r²SCAN gives the (001) face of Mg5Rh [C2/m] (half a plane of Mg termination above Mg and Mg) a WF of 3.62 eV. r²SCAN predicts that HfTa2N [P4/nmm] has a Drude plasma energy ħΩ_p of 4.65 eV, a root-mean-square Fermi velocity of 4.61 ×10⁵ m/s, an electrical resistivity times electron MFP of 11.5 ×10⁻¹⁶ Ω m², a lowest plasma frequency ωp of 3.80 eV, a largest intraband plasma frequency of 5.02 eV and a best-axis ρλ of 10.2 ×10⁻¹⁶ Ω m². r²SCAN gives MgPt2Al [P4/mmm] (remark: metallic, and in good metals electrons carry most of the heat) an electronic thermal conductivity LσT at 300 K (Wiedemann–Franz) of 170 W/m-K, a B/G ratio of 2.16, a vl of 4.60 km s⁻¹, a transverse sound velocity of 2.46 km s⁻¹, an average sound velocity of 2.75 km s⁻¹, a Debye temperature of 332 K and a minimum lattice thermal conductivity of 0.87 W/m-K. r²SCAN predicts that LuHf2TiRu2Ir2 [R-3m] (remark: the magnetic order is undecided) has a magnetization M of 0.05 μB per atom. r2SCAN with HSE06's shift predicts that a-Ga16S46Se38 (remark: a learned potential made the glass) has a refractive index (1550 nm) of 2.449. PBEsol gives Zr2Co2Ag [C2/m] a DOS near EF (about ±0.4 eV) of 0.908 states/eV per atom and a spin polarization near EF of -1.97 %. r²SCAN predicts that gadolinium oxyorthosilicate [C2/c] has a bulk modulus B0 of 86 GPa. HSE06+D3 gives PbCl4 [I-42m] (at 3 GPa) a lowest zone-center optical phonon frequency (negative if imaginary) of 75.04 cm⁻¹.